First-principles data

formula  space group  case  theory  remark  result
tetragonal La2Ir3PdGe4  #115  -  DFT-r2SCAN  -  N(EF) including spin-orbit coupling 0.61 per eV per atom
Gd3TlO  Pm-3m  -  r²SCAN+rVV10  -  atomic volume 22.3 Å³ per atom
Co8OsO4(SO4)7  Cmm2  -  r²SCAN+U  the magnetic order is undecided  maximum local moment m_max 2.62 Bohr magnetons; μ0M 0.21 T; FM stabilisation energy against the most favourable competing order -3.3 meV per magnetic atom
tetragonal MoPd9Cu2  #123  -  DFT-r2SCAN  -  calculated band-gap energy 0.00 eV
orthorhombic Cu3HfS4  #38  -  DFT-r2SCAN  -  average imaginary part of the interband relative permittivity (800–2500 nm) 4.6
rhombohedral CsRu(SO4)2  #148  -  DFT-r2SCAN  -  electron effective mass m* 40.00 mₑ
orthorhombic Ca3RhPd  #69  -  DFT-r2SCAN  -  worst-axis resistivity scaling figure of merit ρ0 × λ 28.4 ×10⁻¹⁶ Ω m²
monoclinic MnIrPt6  #12  -  DFT-r2SCAN  -  formation energy per atom -0.19 eV per atom
Ba3SnSe4Cl2  Cmc21  -  DFT-r2SCAN  -  formation energy per atom -2.00 eV per atom
CoSc2SnO6  R3  -  r²SCAN+U  -  electric field gradient Vzz at Co 8.85 ×10²¹ V/m²; EFG asymmetry parameter η at the Co site 0.00; size of the Co NMR quadrupolar coupling CQ 89.8 MHz; highest Co NQR frequency 19.3 MHz; electric field gradient Vzz at Sn 2.73 ×10²¹ V/m²; EFG asymmetry parameter η at the Sn site 0.00
orthorhombic K2CuSb  #63  -  DFT-HSE06  -  calculated band-gap energy 1.76 eV
monoclinic Tl2BaTcBr8  #10  -  r²SCAN+rVV10  -  energy above the ground-state hull 116 meV/atom; crystal binding energy relative to isolated atoms 3.25 eV per atom; mass per unit volume 5.12 g/cm³; E_form (SOC) -1.105 eV per atom
trigonal Al3N2As  #156  neutral missing As atom (V_As) (site 2 of 2), 48-atom cell  MS-B86bl  -  electronic DOS in a window of about ±0.4 eV centered on the Fermi energy 0.097 states/eV per atom
amorphous Fe51Co23B26  -  -  DFT-r2SCAN  a learned potential made the glass  mass density ρm 7.511 g/cm³; mean coordination number (MCN) 12.185; average bond length d_avg 2.425 Å; E_form -0.014 eV per atom
cubic Hf6NiPt  #200  -  DFT-r2SCAN  -  formation energy per atom -0.28 eV per atom
triclinic Ag2Au5Ge2  #2  -  DFT-r2SCAN  -  C_abs/V of a small sphere in water (400–700 nm) 14 μm²/μm³; C_abs/V of a small sphere in water (700–1350 nm) 3.1 μm²/μm³
Pt2ZrIn  P63/mmc  -  DFT-r2SCAN  -  Fermi-level density of states 0.52 per eV per atom
orthorhombic Pt3Sn2Sb  #63  -  DFT-r2SCAN  -  worst-axis resistivity scaling figure of merit ρ0 × λ 15.1 ×10⁻¹⁶ Ω m²
Ba2Ir5B4  Fmmm  -  DFT-r2SCAN  -  modulus of rigidity (G) 100 GPa; Young's modulus (Y) 252 GPa
hexagonal TmCo6Ge6  #191  -  DFT-r2SCAN  -  imaginary part of the interband dielectric function at 0.5 eV 70; imaginary part of the interband dielectric function at 0.75 eV 53; imaginary part of the interband dielectric function at 1 eV 39; imaginary part of the interband dielectric function at 1.25 eV 29; imaginary part of the interband dielectric function at 1.5 eV 24; imaginary part of the interband dielectric function at 2 eV 15
tetragonal FePt2Cu  #139  -  DFT-r2SCAN  -  L* (CIELAB colour) 84; CIE a* -1; color parameter b* 0.00; C* (CIELAB color) 1
tetragonal Ti3PdAu  #107  -  DFT-r2SCAN  -  titanium 3d density of states at the Fermi energy per eV per titanium atom 0.59; palladium 4d density of states at the Fermi energy per eV per palladium atom 0.12; gold 5d density of states at the Fermi energy per eV per gold atom 0.051
cubic rubidium hexachlorotechnetate (Rb2TcCl6)  #225  -  r²SCAN+rVV10  -  electric field gradient Vzz at Rb 0.013 ×10²¹ V/m²; EFG asymmetry parameter η at the Rb site 0.00; size of the Rb NMR quadrupolar coupling CQ 0.043 MHz; highest Rb NQR frequency 0.022 MHz; electric field gradient Vzz at Tc -0.009 ×10²¹ V/m²; EFG asymmetry parameter η at the Tc site 0.00
orthorhombic ordered In0.5Ga0.5As  #65  -  DFT (LDA)  -  electronic DOS in a window of about ±0.2 eV centered on the Fermi energy 0.504 states/eV per atom